Crystal  Space group  System  Functional  Result
RbIF6  R-3  -  hybrid DFT (HSE06)  calculated smallest valence-to-conduction band gap at the same k-point 5.063 eV
ScZr2Co  Pnma  (110) surface, 7.6 Å film  r2SCAN+rVV10  density of electronic states g(E) within roughly 0.2 eV on either side of the Fermi level 1.217 states/eV per atom
AgTaO(SeO3)2  Cmcm  (110) facet, top layer O, then a half-occupied layer of Ag, Se and 3 O  r2SCAN+rVV10  surface energy σ 0.50 J m⁻²
HfCrAl6  P4/mmm  -  DFT (r2SCAN)  intensity reflection coefficient at 450 nm 55 %; intensity reflection coefficient at 550 nm 57 %; intensity reflection coefficient at 633 nm 58 %; intensity reflection coefficient at 650 nm 58 %
ZrTi2Co  P4/mmm  -  DFT (r2SCAN)  saturation magnetization 0.17 T; spin polarization P at the Fermi energy 5 %
Fe7Sn  I4/mmm  -  BEEF-vdW  total magnetic moment per atom 2.09 μB per atom
TlCu3S2  C2/m  -  DFT (r2SCAN)  principal EFG component Vzz at the Tl site -2.10 ×10²¹ V/m²; asymmetry parameter of the electric field gradient at Tl 0.60
Pb2UO2(TeO3)3  P21/c  -  DFT (r2SCAN)  U–O nearest-neighbor distance 1.82 Å; Te–O nearest-neighbor distance 1.87 Å; Pb–O nearest-neighbor distance 2.36 Å